DFT results

With r2SCAN meta-GGA, we obtain for monoclinic CeN$_{3}$Nb (space group P2$_{1}$/m, #11) a calculated least direct gap of 1.37 eV.

Calculations on Fm-3m VN(100) on I4/m Ba2CaWO6(001) with r2SCAN+rVV10 (remark: this method failed a lab check: work of separation) yield a work of separation of 2.09 J/m².

Calculations on monoclinic S$_{2}$Sb (space group C2/m, #12) (biaxial ε$_{∥}$ = +0.5%, (001) plane) with rVV10 yield an energy relative to the unstrained cell of 0.301 meV/atom and a mean in-plane stress, positive in tension of 0.391 GPa.

Calculations on rhombohedral Rh$_{4}$TiZnZr$_{2}$ (space group R-3m, #166) with PET-MAD-S 1.6 (machine-learned potential) yield an elastic constant C11 of 238.4 GPa, an elastic constant C12 of 149.5 GPa, an elastic constant C13 of 115.7 GPa, an elastic constant C33 of 254.3 GPa and an elastic constant C44 of -118.5 GPa.

With r2SCAN+SOC, we obtain for trigonal AgScSe$_{2}$ (space group P-3m1, #164) (remark: The undoped crystal's own electrons and holes change the coefficient by 10 μV/K or more up to 10¹⁸ per cm³ at 900 K, and the second set's often at heavier doping and lower temperature too. Those values hang on the gap, and on giving electrons and holes the same relaxation time. r2SCAN usually makes a gap too narrow. HSE06 gives these bands a gap of 1.38 eV) a undoped conductivity over relaxation time (600 K) of 0.0013 ×10¹⁸ per Ω m s and a undoped conductivity over relaxation time (900 K) of 0.045 ×10¹⁸ per Ω m s.

Calculations on monoclinic Bi$_{4}$Sc$_{3}$Sr$_{2}$ (space group P2$_{1}$/c, #14) with r2SCAN+rVV10 yield a states at the Fermi level of 0.45 per eV per atom.

With RPA@PBEsol, we obtain for cubic IrNi (space group Pm-3m, #221) (remark: doubtful: it includes the strain energy of another functional's geometry) a formation energy of 0.1 eV/atom.

Calculations on tetragonal IrPY (space group I4$_{1}$md, #109) with r2SCAN meta-GGA yield a plasma frequency of 3.85 eV, a rms Fermi velocity of 4.87 ×10⁵ m/s, a resistivity times mean free path of 16.6 ×10⁻¹⁶ Ω m², a lowest plasma frequency of 3.03 eV, a highest plasma frequency of 4.20 eV and a resistivity times mean free path along best axis of 13.8 ×10⁻¹⁶ Ω m².

With PBEsol on HSE06 bands+SOC, we obtain for holes in AlAs a density of states mass of all valleys at 300 K of 0.91 m_e, an effective density of states at 300 K of 2.2 ×10¹⁹ per cm³, a modelled Seebeck coefficient at 1e18 per cm3 at 300 K of 420 μV/K, a modelled highest power factor at 300 K of 17 μW/(cm K²), an electronic permittivity of 8.40 and a static permittivity of 10.4.

With HSE12, we obtain for orthorhombic GaTe (space group Fmm2, #42) a calculated band gap of 1.2 eV. Experimentally, GaTe (C2/m) has a band gap of 1.69 eV (298 K).

Calculations on a tetragonal Ag$_{2}$BaGeS$_{4}$ (001)/monoclinic zirconia (11-1) stack with r2SCAN+rVV10 yield a work of separation of 0.53 J/m², a shortest distance across of 2.34 Å and an interface dipole of 0.04 eV.

With r2SCAN meta-GGA, we obtain for hexagonal O$_{9}$Rh$_{2}$Se$_{3}$ (space group P6$_{3}$/m, #176) (T = 300 K) a cubic forces at classical thermal displacements percent of harmonic of 16, a four phonon percent of heat carrying phonons scattering of 8 and a tunnelling percent of conductivity of 3.

With r2SCAN meta-GGA, we obtain for 237Np Mössbauer spectroscopy of triclinic BrNpO$_{8}$P$_{2}$ (space group P-1, #2) an isomer shift against NpAl2 (Np) of -36 mm/s.

With r2SCAN+rVV10, we obtain for Cu2VTe3 (space group P21/m) a formation energy of -0.3 eV/atom.

With r2SCAN+rVV10, we obtain for a trigonal tellurium (10-10)/cubic cadmium selenide (110) stack a work of separation of 0.43 J/m², a shortest distance across of 3.18 Å and an interface dipole of -0.65 eV.

With r2SCAN meta-GGA, we obtain for trigonal AlCu$_{2}$Ni$_{3}$ (space group P-3m1, #164) a resistivity times mean free path along worst axis of 14.0 ×10⁻¹⁶ Ω m² and a spin polarisation of current of 32 %.

Calculations on GdCu3Mn4O12 (space group Im-3) with r2SCAN+U yield a magnetisation of 0.18 T and a spin polarisation at Fermi level of 100 %.

With r2SCAN+rVV10 with HSE06 band edges, we obtain for the tetragonal bismuth oxyselenide (101)/tetragonal zirconium silicate (100) heterojunction a valence offset (film less substrate) of 2.69 eV and a conduction offset (film less substrate) of -2.85 eV.

With r2SCAN meta-GGA, we obtain for orthorhombic B$_{4}$WY (space group Pbam, #55) (T = 600 K) a lattice thermal conductivity (a) of 14 W/(m K), a lattice thermal conductivity (b) of 13 W/(m K) and a lattice thermal conductivity (c) of 21 W/(m K).

Calculations on tetragonal La$_{2}$MoO$_{6}$ (space group I4$_{1}$/acd, #142) (T = 300 K) with r2SCAN meta-GGA yield a lattice thermal conductivity of 3.1 W/(m K), an isotopically pure lattice thermal conductivity of 3.1 W/(m K), a lattice thermal conductivity in 100 nm grains of 2.6 W/(m K), a lattice thermal diffusivity of 1.4 mm²/s, an isochoric heat capacity of 2.18 MJ/(m³ K) and a heat capacity weighted anharmonic linewidth percent of frequency of 3.1.

Calculations on AlO$_{3}$Sc perovskite (space group Pnma, #62) with HSE06+D3 yield a calculated least direct gap of 6.86 eV.

Calculations on monoclinic BaHfNi$_{2}$O$_{6}$ (space group Cm, #8) with r2SCAN+U yield a density of 7.23 g/cm³ and an energy above competing phases of 54 meV/atom.

Calculations on tetragonal Fe$_{2}$IrPt$_{9}$ (space group P4/mmm, #123) with r2SCAN meta-GGA yield an electrons per atom (filled shells, Fe 3d) of 6.4, a band centre from the Fermi level (filled shells, Fe 3d) of -4.15 eV, an electrons per atom (filled shells, Ir 5d) of 7.9, a band centre from the Fermi level (filled shells, Ir 5d) of -3.09 eV, an electrons per atom (filled shells, Pt 5d) of 9.0 and a band centre from the Fermi level (filled shells, Pt 5d) of -3.74 eV.

Calculations on Ca4AlSn3 (space group I4/mcm) with r2SCAN meta-GGA yield a calculated band gap with spin-orbit coupling of 0.00 eV.

With r2SCAN+rVV10 with HSE06 band edges, we obtain for P42/mnm SnO2(100) on Fddd Ag2SO4(111), fit 2 a valence offset (film less substrate) of -1.32 eV and a conduction offset (film less substrate) of -1.63 eV.

Calculations on monoclinic Nb$_{3}$O$_{9}$Pr (space group P2$_{1}$/c, #14) with r2SCAN meta-GGA yield a formation energy of -3.1 eV/atom.

Calculations on monoclinic At$_{2}$CuO$_{6}$ (space group P2$_{1}$, #4) with r2SCAN+U yield a field gradient Vzz (Cu) of -18.4 ×10²¹ V/m², a field gradient's asymmetry (Cu) of 0.07, a quadrupole coupling size (Cu) of 97.7 MHz and a highest NQR line (Cu) of 48.9 MHz.

Calculations on monoclinic Co$_{3}$Ni$_{4}$Pt$_{2}$ (space group C2/m, #12) with r2SCAN meta-GGA yield a magnetic moment of 1.1 μB/atom.

With DFT (PBEsol), we obtain for tetragonal Cu$_{2}$Fe$_{2}$Mg$_{2}$P$_{4}$Sr (space group I4mm, #107) a shear modulus of 56 GPa and a Young's modulus of 142 GPa.

Calculations on a neutral Ti vacancy (V$_{\mathrm{Ti}}$) (next to 4 Co, 4 Ru and 6 Ti) in tetragonal CoMoRuTi$_{3}$ (space group P4mm, #99) (24-atom supercell, referenced to the pure elements) with DFT (PBEsol) yield a formation energy of 3.9 eV.

With r2SCAN meta-GGA, we obtain for monoclinic F$_{8}$Mg$_{2}$Pd (space group C2/m, #12) a highest phonon frequency of 689 cm-1, a highest longitudinal phonon frequency at gamma of 688 cm-1, a mean phonon frequency of 323 cm-1, a Debye temperature of the mean phonon frequency of 620 K, a widest phonon gap of 56 cm-1 and a zero point energy of 60.1 meV/atom.

With LAK, we obtain for the monoclinic CaRb$_{2}$Se$_{4}$Sn$_{2}$(100) surface (space group C2/m, #12) (film thickness 7.7 Å) (remark: doubtful: it includes the strain energy of another functional's geometry) a surface energy of 0.1 J/m2.